Within r²SCAN, CaLa$_3$Pd$_8$ intermetallic in R3m, no. 160 is found to have an energy above hull of 25 meV/atom, a cohesive energy of 4.69 eV/atom, a states at Fermi level of 0.45 per eV per atom, an unenhanced Sommerfeld coefficient of 12.6 mJ/(mol K²) and a density of 9.19 g/cm³.

Within r²SCAN, Sc$_2$SnSe (scandium tin selenide) in Pmmn, no. 59 is found to have an energy above hull of 68 meV/atom, a cohesive energy of 4.68 eV/atom, a states at Fermi level of 0.26 per eV per atom, an unenhanced Sommerfeld coefficient of 2.48 mJ/(mol K²), a density of 5.20 g/cm³ and a formation energy with spin-orbit coupling of -1.224 eV/atom.

Within r2SCAN+U, LaMnO$_4$ (lanthanum manganese oxide) in I4$_1$/amd, no. 141 is found to have an isochoric heat capacity (50 K) of 22.2 J/(mol K), an isochoric heat capacity (100 K) of 56.4 J/(mol K), an isochoric heat capacity (200 K) of 95.4 J/(mol K), an isochoric heat capacity (298 K) of 114.6 J/(mol K), an isochoric heat capacity (600 K) of 138.0 J/(mol K) and an isochoric heat capacity (1000 K) of 145.2 J/(mol K).

Within PBEsol+DMFT, Hf2 S2 Se4 V1 in Cm, no. 8 is found to have an electronic heat capacity coefficient γ of 32.787 mJ/(mol K²).

ordered Hf$_2$Te$_{2.5}$S$_{0.5}$ in C2/m, no. 12 was studied in r2SCAN+rVV10, where its energy above hull equals 71 meV/atom, its cohesive energy equals 5.27 eV/atom, its states at Fermi level equals 0.28 per eV per atom, its unenhanced Sommerfeld coefficient equals 3.30 mJ/(mol K²), its density equals 8.98 g/cm³ and its formation energy with spin-orbit coupling equals -1.026 eV/atom.

Zr$_2$Ni$_3$P$_3$ (zirconium nickel phosphide) in Pnma, no. 62 was studied in r²SCAN, where its energy above hull equals 0.0 meV/atom, its cohesive energy equals 5.57 eV/atom, its states at Fermi level equals 0.47 per eV per atom, its unenhanced Sommerfeld coefficient equals 8.80 mJ/(mol K²) and its density equals 6.74 g/cm³.

Nb$_3$V$_4$W$_2$ intermetallic in P$\bar{3}$m1, no. 164 was studied in r²SCAN, where its energy above hull equals 96 meV/atom, its cohesive energy equals 5.98 eV/atom, its states at Fermi level equals 1.19 per eV per atom, its unenhanced Sommerfeld coefficient equals 25.29 mJ/(mol K²), its density equals 10.21 g/cm³ and its formation energy with spin-orbit coupling equals 0.015 eV/atom.

MgLaNi$_2$As$_2$ (magnesium lanthanum nickel arsenide) in P$\bar{3}$m1, no. 164 was studied in PBEsol+DMFT, where its electronic heat capacity coefficient γ equals 8.520 mJ/(mol K²).

BaU$_4$O$_{10}$ (barium uranium oxide) in I4/mmm, no. 139 was studied in r2SCAN+U, where its energy above hull equals 91 meV/atom, its states at Fermi level equals 0.20 per eV per atom, its unenhanced Sommerfeld coefficient equals 7.2 mJ/(mol K²), its density equals 9.85 g/cm³ and its states at Fermi level with spin-orbit coupling equals 0.23 per eV per atom.

VN in I41md was studied in r²SCAN, where its isochoric heat capacity (50 K) equals 0.6 J/(mol K), its isochoric heat capacity (100 K) equals 5.2 J/(mol K), its isochoric heat capacity (200 K) equals 21.6 J/(mol K), its isochoric heat capacity (298 K) equals 32.6 J/(mol K), its isochoric heat capacity (600 K) equals 44.4 J/(mol K) and its isochoric heat capacity (1000 K) equals 47.8 J/(mol K). In experiments on VN (Fm-3m), the heat capacity is 9.08 cal/(mol K) (298.15 K, low-temperature calorimetry).

Within harmonic phonons (r2SCAN+U, with PBEsol+U's Born charges), Cr1 La1 O6 Sb1 in Cc, no. 9 is found to have a ratio of the lowest phonon gap's upper edge to its lower (1 if there is no gap) by r2SCAN+U of 1.05, a zero-point energy by r2SCAN+U of 69.1 meV per atom, a vibrational entropy at 298 K by r2SCAN+U of 173.7 J/(mol K) and a harmonic heat capacity at 298 K by r2SCAN+U of 167.4 J/(mol K).

Within PBEsol+DMFT, ZrTi2S2Se4 in C2/m is found to have an electronic heat capacity coefficient γ of 0.549 mJ/(mol K²).

Sr5In2 in Ibam was studied in r²SCAN, where its energy above hull equals 15 meV/atom, its cohesive energy equals 2.34 eV/atom, its states at Fermi level equals 0.20 per eV per atom, its unenhanced Sommerfeld coefficient equals 3.36 mJ/(mol K²) and its density equals 3.92 g/cm³.

Within r²SCAN, NiAu3 in I4/mmm is found to have an energy above hull of 99 meV/atom, a cohesive energy of 3.63 eV/atom, a states at Fermi level of 0.59 per eV per atom, an unenhanced Sommerfeld coefficient of 5.60 mJ/(mol K²), a density of 17.03 g/cm³ and a formation energy with spin-orbit coupling of 0.080 eV/atom.

Within r²SCAN, BaNd$_2$CoS$_5$ (barium neodymium cobalt sulfide) in I4/mcm, no. 140 is found to have a vibrational entropy (50 K) of 36.0 J/(mol K), a vibrational entropy (100 K) of 109.8 J/(mol K), a vibrational entropy (200 K) of 228.6 J/(mol K), a vibrational entropy (298 K) of 308.7 J/(mol K), a vibrational entropy (600 K) of 459.9 J/(mol K) and a vibrational entropy (1000 K) of 573.3 J/(mol K).

Within PBEsol+DMFT, Ir$_2$CoNi intermetallic in C2/m, no. 12 (+1.5% [100] uniaxial strain) is found to have an electronic heat capacity coefficient γ of 35.088 mJ/(mol K²).